First-principles data

At the DFT-HSE06 level, TiPtGa (P6_3/mmc, No. 194) shows a volume of the unit cell of 90.76 Å³ and a number of atoms in the cell of 6.
According to vdW-DF-cx, Zn4ZrGeSi2N8 (P1) has a volume of the unit cell of 183.7 Å³ and a number of formula units Z of 1.
According to rVV10, In7GaSe8 (Cm) has a volume of the unit cell (32 atoms) of 960.3 Å³ and a volume per atom of 30.01 Å³.
At the r2SCAN+U level, Bi2NiSnO6 (P2_1/c, No. 14) shows a volume of the unit cell of 253.6 Å³ and a number of formula units Z of 2.